Crystal; Space group; Method; Remark; Result
L10 CoPt; P4/mmm; GGA-PBEsol; -; "unit-cell volume 25.83 Å³; number of formula units Z 1"
TiVH4; R-3m; r²SCAN; -; volume of the conventional unit cell (hexagonal axes, Z = 3) 122.6 Å³
IrH3; R-3c; GGA-PBE; -; "volume of the conventional unit cell (hexagonal axes) 167.5 Å³; number of atoms in the cell 24"
SnSb2Te4; R-3m; rVV10; -; "cell volume (hexagonal axes) 715.1 Å³; number of formula units Z 3; volume per atom 34.05 Å³"
NiCa2O4; Cmce; r²SCAN; -; volume of the conventional unit cell (Z = 4) 314.4 Å³
GaIn3SbAs3; Amm2; HSE; -; "volume of the unit cell 457.5 Å³; number of atoms in the cell 16; volume per atom 28.59 Å³"
Co3FeHf4; I4/mmm; r²SCAN; -; "cell volume 253.0 Å³; number of formula units Z 2"
UAcCa2S6; R3; r²SCAN+rVV10; -; "cell volume V (hexagonal axes) 811.8 Å³; number of atoms in the cell 30"
MoI3; R-3; r²SCAN+rVV10; -; "unit-cell volume (hexagonal axes, 24 atoms) 855.6 Å³; volume per atom 35.65 Å³"
BiBeNa; P63/mmc; BEEF-vdW; -; volume of the conventional unit cell (6 atoms) 153.2 Å³
Ga3Cd3Sb3SeS2; Cm; r²SCAN; -; unit cell volume (Z = 2) 664.8 Å³
Al6ZnMg2; C2/m; r²SCAN+SOC; -; "unit cell volume (Z = 2) 326.2 Å³; volume per atom 18.12 Å³"
LiScBr4; P2/m; PET-OMAD-S+D3(BJ) (machine-learned potential); -; "cell volume V (Z = 1) 147.1 Å³; volume per atom 24.52 Å³"
geikielite (MgTiO3); R-3; PET-OMat-S (machine-learned potential); -; "volume of the conventional unit cell (hexagonal axes) 316.5 Å³; number of formula units Z 6"
CaK2H4; I4/mmm; MS-B86bl; -; unit-cell volume (Z = 2) 296.0 Å³
V5Mg6CaO12; Cm; r²SCAN+U; -; "cell volume 478.6 Å³; number of atoms in the cell 48"
ZrCaO3; R-3; r²SCAN+rVV10; -; "unit-cell volume (hexagonal axes, 30 atoms) 406.2 Å³; volume per atom 13.54 Å³"
Sc2Sr3P4; C2/c; r²SCAN; -; "volume of the unit cell 998.6 Å³; number of formula units Z 4; volume per atom 27.74 Å³"
WVMo2O8; Pmmm; SevenNet-0 (machine-learned potential); doubtful: it relaxed to a cell whose proportions differ from the given one's by over 8%; "unit cell volume 142.6 Å³; number of formula units Z 1; volume per atom 11.88 Å³"
Ru8V; I4/mmm; r²SCAN; -; "unit-cell volume 243.7 Å³; number of formula units Z 2"
C10H8Cl2Cu2N2; P-1; r²SCAN+rVV10; -; "cell volume 531.8 Å³; number of atoms in the cell 48; volume per atom 11.08 Å³"
NbAgCs2S4; Fddd; PET-OMat-S (machine-learned potential); -; "volume of the conventional unit cell 2201 Å³; number of atoms in the cell 64"
V2RbCsN4; F-43m; GGA-PBEsol; -; "unit-cell volume 563.1 Å³; number of formula units Z 4"
NiCo3Rh2Ti2; Fmmm; HISS; -; "unit cell volume 381.2 Å³; number of atoms in the cell 32; volume per atom 11.91 Å³"